DFT results

LiNbIrAl (P-42m, #111)
functional: DFT (PBEsol)
volume of the unit cell: 232.7 Å³
number of atoms in the cell: 16

CoSn (P6/mmm, #191)
functional: DFT (r2SCAN)
volume of the unit cell: 102.6 Å³
number of formula units Z: 3
volume per atom: 17.10 Å³

WMoSe4 (Pmmn, #59)
functional: PET-OMAD-S+D3(BJ) (machine-learned potential)
cell volume V: 225.1 Å³
number of formula units Z: 2

Zn6Ni23FeO30 (Cm, #8)
functional: r2SCAN+U
unit cell volume (120 atoms): 1116 Å³

TlYSn2S4 (R-3m, #166)
functional: DFT (r2SCAN)
unit-cell volume (hexagonal axes, Z = 3): 627.1 Å³

bixbyite Al2O3 (Ia-3, #206)
functional: BEEF-vdW
unit-cell volume (Z = 16): 725.6 Å³
volume per atom: 9.070 Å³

GaNbO4 (I-4, #82)
functional: DFT (PBEsol)
cell volume (12 atoms): 299.4 Å³

Mo3CrN4 (R-3m, #166)
functional: DFT (r2SCAN)
cell volume V (hexagonal axes, Z = 3): 234.9 Å³

rock-salt ScS
functional: MACE-MPA-0 (machine-learned potential)
cell volume V: 140.9 Å³
number of atoms in the cell: 8

TiMoN2 (P3m1, #156)
functional: PET-OMat-S (machine-learned potential)
cell volume: 48.41 Å³
number of atoms in the cell: 4

MgSnPBi (I2_12_12_1, #24)
functional: PET-OMat-S (machine-learned potential)
unit-cell volume: 499.7 Å³
number of atoms in the cell: 16

thortveitite-type In2Ge2O7
functional: DFT (r2SCAN)
unit cell volume (Z = 2): 286.9 Å³

SrCrTiO6 (P-1)
functional: DFT (r2SCAN)
cell volume: 944.6 Å³
number of atoms in the cell: 72

CsCl-type BaO (Pm-3m)
functional: DFT (PBEsol)
volume of the conventional unit cell (2 atoms): 36.02 Å³

Ca4Ag3In (R-3m, #166)
functional: DFT (r2SCAN)
unit cell volume (hexagonal axes): 619.7 Å³
number of atoms in the cell: 24

Ta3Hf2N5 (Amm2, #38)
functional: DFT (PBEsol)
unit cell volume: 220.3 Å³
number of formula units Z: 2
volume per atom: 11.01 Å³

InLiO (P4/mmm)
functional: MACE-MPA-0 (machine-learned potential)
unit-cell volume (Z = 1): 40.77 Å³
volume per atom: 13.59 Å³

BaCaCoWO6 (F-43m, #216)
functional: DFT (r2SCAN)
volume of the unit cell (Z = 4): 502.1 Å³
volume per atom: 12.55 Å³

Sc10Ag8TlCd (I4/mmm, #139)
functional: PET-MAD-S 1.6 (machine-learned potential)
conventional cell volume (Z = 2): 819.3 Å³

MnO2 (P-31m, #162)
functional: DFT (r2SCAN)
volume of the unit cell (Z = 3): 80.55 Å³

NbIr (P4/mmm)
functional: DFT (PBEsol)
cell volume: 31.12 Å³
number of atoms in the cell: 2

Ni3Al (P-6m2, #187)
functional: EAM (force field)
conventional cell volume (4 atoms): 46.44 Å³
volume per atom: 11.61 Å³

Pb2BiTaO6 (C2/m, #12)
functional: MACE-MPA-0+D3(BJ) (machine-learned potential)
unit-cell volume: 303.6 Å³
number of formula units Z: 2
volume per atom: 15.18 Å³

Ca2SSe (R3m, #160)
functional: PET-MAD-S 1.6 (machine-learned potential)
cell volume V (hexagonal axes): 299.0 Å³
number of formula units Z: 3